formula  symmetry  case  method  remark  result
corundum (aluminium oxide)  -  Zn_Al–H_i center  r2SCAN  -  binding energy (positive if they attract) (Zn_Al(+1) + H_i(+1) → Zn_Al–H_i(+2)) -0.27 eV; binding energy (positive if they attract) (Zn_Al(0) + H_i(+1) → Zn_Al–H_i(+1)) 0.34 eV; binding energy (positive if they attract) (Zn_Al(-1) + H_i(+1) → Zn_Al–H_i(0)) 0.92 eV; binding energy (positive if they attract) (Zn_Al(-1) + H_i(-1) → Zn_Al–H_i(-2)) -0.18 eV
RbAcTe2O8  C2/m  -  r2SCAN  -  energy above hull 0.0 meV/atom; cohesive energy 4.47 eV/atom; density 6.11 g/cm³; formation energy with spin-orbit coupling -1.825 eV/atom
RhPd3ZnIn3  R-3m  (11-20) slab  r2SCAN  on the RhPdZnIn side of (11−20), nearest to Rh  barrier to splitting gaseous H2 in r2SCAN 0.05 eV
Nb2VRu5B2  P4/mbm  -  r2SCAN  -  reflectance (450 nm) 62 %; reflectance (550 nm) 61 %; reflectance (633 nm) 58 %; reflectance (650 nm) 57 %